When Cu₃SbS₄ (P4̄3m, no. 215) (+1.2% uniaxial strain along [111]) is calculated with r²SCAN, the DOS near EF (about ±0.2 eV) is 0.232 states/eV per atom, the strain energy per atom is 0.804 meV atom⁻¹ and the uniaxial normal stress (compression negative) is 1.132 GPa.
When C8H18As2O4 (C2/m) is calculated with HSE06+BSE, the binding energy of the lowest Q = 0 exciton is 3.641 eV and the optical gap (lowest bright exciton) is 4.298 eV.
When Sc₅HfLi₄ (P4/mmm, no. 123) (on the lattice of Sc5HfCu4) is calculated with HSE06, the theoretical band gap Eg is 0.00 eV.
When the monoclinic Y₂SiO₅(201̄)/monoclinic Nb₂O₅(001) heterojunction is calculated with r2SCAN+rVV10 with HSE06 band edges, the VBO (Y₂SiO₅ relative to Nb₂O₅) is 0.06 eV and the CBO (Y₂SiO₅ relative to Nb₂O₅) is 2.51 eV.
When Fe₃Ni₄ (I4/mmm, no. 139) is calculated with r²SCAN, the theoretical density is 8.53 g/cc, the energy relative to competing phases is 84 meV atom⁻¹, the cohesive energy of the solid is 4.69 eV atom⁻¹ and the DOS at the Fermi level is 0.75 per eV per atom.
We ran r²SCAN on SnPb5S3Te2Se (Cm) and found that its formation energy is -0.54 eV atom⁻¹.
We ran Meep, on r2SCAN+U with the gap of HSE06 on α-Cu(IO₃)₂ and found that its wire-grid polarisation extinction ratio for 193 nm light is 34.6 dB and its WGP transmission T (λ = 193 nm) is 27 %.
When cubic spinel Ge₃N₄ (at 600 K) is calculated with r²SCAN, the lattice thermal conductivity is 22 W m-1 K-1, the monoisotopic lattice thermal conductivity is 22 W m-1 K-1, the lattice thermal conductivity at a crystallite size of 100 nm is 11 W m-1 K-1, the lattice component of thermal diffusivity is 5.8 mm²/s, the ρc_v is 3.72 MJ/(m³ K) and the heat-capacity-weighted anharmonic linewidth-to-frequency ratio in percent is 1.7.
We ran r2SCAN+rVV10 on FeBi (P1̄, no. 2) (remark: the magnetic order is undecided) and found that its highest magnetic moment on any atom is 2.84 Bohr magnetons, its volume magnetization μ0M is 0.65 T, its absolute spin polarisation at the Fermi level is 44 % and its magnetic energy difference ΔE = E_other − EFM (lowest-energy other order) is 0.0 meV per magnetic atom.
We ran r²SCAN on Ba2NbSnO6 (P4/mmm) and found that its DOS near EF (about ±0.2 eV) is 0.314 states/eV per atom, its polycrystalline shear modulus in the Voigt-Reuss-Hill approximation is 85.77 GPa, its modulus of elasticity (Hill average) is 201.0 GPa, its second-order elastic constant C11 is 218.6 GPa, its second-order elastic constant C12 is 21.93 GPa and its second-order elastic constant C13 is 51.87 GPa.
When NiIr3 (Pmmm) is calculated with r²SCAN, the volume is 13.4 A^3/atom.
We ran HSE06 on the point defect Br_Se in ScSiSe₃ (R3̄, no. 148) and found that its (+/0) charge transition level above the VBM is 1.92 eV and its (+/0) charge transition level below the CBM is 0.11 eV.
We ran r²SCAN on LaTiPt₂Cu (I4̄m2, no. 119) and found that its interband imaginary permittivity ε″ at 0.5 eV is 87, its interband imaginary permittivity ε″ at 0.75 eV is 51, its interband imaginary permittivity ε″ at 1 eV is 31, its interband imaginary permittivity ε″ at 1.25 eV is 23, its interband imaginary permittivity ε″ at 1.5 eV is 20 and its interband imaginary permittivity ε″ at 2 eV is 18.
We ran r²SCAN on MoCr₈ (I4/mmm, no. 139) and found that its average atomic basin volume of molybdenum from Bader analysis is 16.8 Å3 and its average atomic basin volume of chromium from Bader analysis is 12.8 Å3.
We ran r2SCAN+U on HfWO4 (Cmmm) and found that its Hf 5d PDOS per atom integrated over occupied states is 1.6, its Hf 5d-band center vs. VBM (occupied states) is -5.59 eV, its W 5d PDOS per atom integrated over occupied states is 3.5, its W 5d-band center vs. VBM (occupied states) is -4.09 eV, its O 2p PDOS per atom integrated over occupied states is 5.0 and its O 2p-band center vs. VBM (occupied states) is -4.68 eV.
When the point defect Mg_Cu in Cu₆As₄S₉ (P1, no. 1) (site 1a at 0.85 0.94 0.61) is calculated with r2SCAN with HSE06 band edges (remark: further charges may be stable), the (+/-) charge transition level above the VBM is 0.58 eV and the (+/-) charge transition level below the CBM is 0.53 eV.
We ran r²SCAN on Zr₂AgZn (P4/mmm, no. 123) and found that its CIE L* is 77, its redness (a*) is 2, its b* (CIELAB color) is 0.00 and its CIE 1976 a,b chroma is 2.
When NaLiWCl6 (P-31c) is calculated with r2SCAN+U shifted to the HSE06 gap, the theoretical energy difference ΔE (absorption onset minus band gap) is 0.13 eV, the direct absorption onset at α = 10 μm⁻¹ is 3.13 eV, the direct absorption coefficient at 589 nm is 0.00 per μm and the ideal solar cell efficiency for a 0.5 μm thick absorber with direct absorption only is 12.2 %.
We ran r²SCAN on ZrAuAl (P6̄m2, no. 187) and found that its Al quadrupolar coupling constant CQ (absolute value) is 8.24 MHz and its highest ν_NQR(Al) is 2.47 MHz.
When U₂RhMg₈ (P4/mmm, no. 123) is calculated with LDA, the theoretical band gap Eg is 0.00 eV.
We ran a dielectric-dependent hybrid + spin-orbit coupling on the interface of β-In₀.₅Al₁.₅O₃ with β-Ga₁.₅Al₀.₅O₃, (001) orientation, at the in-plane lattice constant of β-Al₀.₇₅Ga₁.₂₅O₃ (remark: this method failed a lab check: barrier for holes) and found that its VBO (β-In0.5Al1.5O3 relative to β-Ga1.5Al0.5O3) is -0.175 eV.
When Ta₃AlB₈ (P6/mmm, no. 191) is calculated with r²SCAN, the small-sphere absorption in water over the 400–700 nm range is 15 μm²/μm³ and the small-sphere absorption in water over the 700–1350 nm range is 4.4 μm²/μm³.
When hexagonal CaTa₄O₁₁(101̄2) on a cubic GeTe(110) substrate is calculated with r2SCAN+rVV10, the shortest distance across the interface is 1.86 Å.
When NaCa₂BiCl₈ (P2/m, no. 10) is calculated with r2SCAN + spin-orbit coupling, the energy separation of the spin-split valence bands is 0.00 meV, the linear spin-splitting coefficient for holes is 0.00 eV Å, the conduction-band spin splitting is 0.00 meV and the spin-splitting parameter α of the conduction band is 0.00 eV Å.
When CsNiIrCl₆ (P312, no. 149) is calculated with GGA-PBEsol, the volume is 28.0 A^3/atom.
When KNaUF₆ (P3̄, no. 147) is calculated with r2SCAN+U, the formation energy is -3.66 eV atom⁻¹.
When NaNd(SO4)2·H2O (P3121) is calculated with r²SCAN, the Nd 5d PDOS per atom integrated over occupied states is 1.1, the Nd 5d-band center vs. VBM (occupied states) is -3.68 eV, the H 1s PDOS per atom integrated over occupied states is 0.3, the H 1s-band center vs. VBM (occupied states) is -6.50 eV, the S 3p PDOS per atom integrated over occupied states is 1.2 and the S 3p-band center vs. VBM (occupied states) is -5.90 eV.
We ran r²SCAN on WMo₄Fe (P4/mmm, no. 123) and found that its net magnetic moment μ is 0.00 Bohr magnetons per atom.
When CuMg₂V₂O₈ (P2₁/c, no. 14) is calculated with r²SCAN, the average on-site harmonic force constant for copper is 199 N/m, the average on-site harmonic force constant for magnesium is 154 N/m, the average on-site harmonic force constant for vanadium is 761 N/m and the average on-site harmonic force constant for oxygen is 247 N/m.
When HfCoAs (Pnma, no. 62) is calculated with r²SCAN, the Hf 5d PDOS at EF (states/eV/Hf atom) is 0.081, the Co 3d PDOS at EF (states/eV/Co atom) is 0.20, the As 4s PDOS at EF (states/eV/As atom) is 0.001 and the As 4p PDOS at EF (states/eV/As atom) is 0.021.
When amorphous zirconium aluminum hafnium niobium oxide (Zr₀.₅Al₀.₂₈Hf₀.₁₆Nb₀.₀₆O₁.₈₉) is calculated with r2SCAN+rVV10 (remark: a learned potential made the glass), the cv (harmonic, 100 K) is 0.162 kJ/(kg K), the cv (harmonic, 150 K) is 0.261 kJ/(kg K), the cv (harmonic, 200 K) is 0.341 kJ/(kg K), the cv (harmonic, 250 K) is 0.402 kJ/(kg K), the cv (harmonic, 300 K) is 0.447 kJ/(kg K) and the cv (harmonic, 400 K) is 0.506 kJ/(kg K).
When a film of ScAs on Ge(110) is calculated with r²SCAN, the interfacial energy γ is 0.83 J m-2.